Calculated properties

Al in I41/amd
functional: PW91
volume of the unit cell: 77.10 Å³
number of atoms in the cell: 4

InAl2N2As in P3m1
functional: PET-OMat-S (machine-learned potential)
unit cell volume (6 atoms): 93.55 Å³
volume per atom: 15.59 Å³

La3Te2S in C2/m
functional: MACE-MPA-0 (machine-learned potential)
volume of the conventional unit cell: 371.1 Å³
number of atoms in the cell: 12

L12 CrPt3
functional: DFT (r2SCAN)
unit-cell volume (Z = 1): 59.28 Å³

HfGeCl6 in P-31c
functional: r2SCAN+rVV10
unit cell volume (Z = 2): 427.5 Å³

YGe3 in Cmcm
functional: DFT (r2SCAN)
unit cell volume: 330.6 Å³
number of formula units Z: 4

NbW3Ru2C3 in P3m1
functional: DFT (PBEsol)
unit cell volume (9 atoms): 111.0 Å³

RuCo2Ni2Si10 in R3m
functional: DFT (r2SCAN)
cell volume (hexagonal axes): 589.9 Å³
number of atoms in the cell: 45
volume per atom: 13.11 Å³